{"compound": "Ba2Cu2TeSF2", "space_group": "P4mm", "method": "r²SCAN shifted to the HSE06 gap", "zero-frequency electronic refractive index": 2.35, "clamped-ion dielectric permittivity ε(∞)": 5.51, "589 nm refractive index": 2.51, "Δn(λ → ∞)": 0.129, "Δn(589 nm)": 0.198, "direct absorption edge (α = 1 μm⁻¹) [eV]": 2.69}